DFT results

Ba7Sr8MoO16 in C2/m by DFT (r2SCAN) => magnetic moment 0.0 μB/atom
orthorhombic Sn₃Sb in No. 21 by r²SCAN+rVV10 => width of the energy range where the principal components of Re ε differ in sign 0.00 eV, average imaginary part of the interband relative permittivity (800–2500 nm) 56
Fe(100) grown on Ti₄O₅(001) by r²SCAN+rVV10 => work of separation 3.61 J/m², shortest interatomic distance across the interface 2.00 Å, contact potential Vc 1.72 eV
tetragonal CuAlTe₂ in No. 122, biaxial ε∥ = +3%, (001) plane by hybrid DFT (HSE06) => calculated E_gap 2.0 eV [experimental value: unstrained CuAlTe2 (I-42d): band gap = 2.06 eV]
orthorhombic LaP₃O₉ in No. 20, (1 1 0) slab, LaO-terminated, with 2 O beneath by DFT (r2SCAN) => surface energy per unit area 0.6 J/m²
Ta8O13(SO4)8 in R-3 by r²SCAN shifted to the HSE06 gap => calculated energy difference ΔE (absorption onset minus band gap) 0.03 eV, energy at which direct absorption first reaches 10 per micrometre 5.01 eV, direct absorption coefficient at 589 nm 0.00 per μm, limiting efficiency of a 0.5-micrometre-thick solar cell based on the direct absorption spectrum 4.4 %
monoclinic Mg₂Pt₂Ga in No. 15 by DFT (r2SCAN) => electronic density of states N(EF) with SO coupling 0.23 per eV per atom
orthorhombic KP in No. 19 by r²SCAN+rVV10 => elastic stiffness constant C11 52.5 GPa, elastic stiffness constant C12 14.1 GPa, elastic stiffness constant C13 16.1 GPa, elastic stiffness constant C22 38.8 GPa, elastic stiffness constant C23 11.2 GPa, elastic stiffness constant C33 38.1 GPa
cubic BN in No. 216, oxygen–vacancy defect pair (O_N–V_N) by hybrid DFT (HSE06) (remark: O_N–v_N can rearrange into a lower defect) => μ_spin(q = +2) 0 μ_B, μ_spin(q = 0) 0 μ_B
cubic Ba₄LaSn₃O₁₂ in No. 229 by DFT (r2SCAN) => modulus of rigidity 69.1 GPa, tensile modulus 177 GPa, Poisson ratio (ν) 0.28, ρ_calc 6.60 g/cm3, bulk modulus −V(∂P/∂V) 134 GPa, universal anisotropic index 0.23
Sc2InGaN4 in P2/m, +0.8% biaxial strain in the (001) plane by PET-OMAD-S+D3(BJ) (machine-learned potential) => cell volume per atom 11 A^3/atom
monoclinic Ba₂MgSi₂O₇ in No. 15, (0 0 1) slab, O-terminated, with Ba and SiO beneath, from the bulk band edges by DFT (r2SCAN) => surface ionisation energy 6.3 eV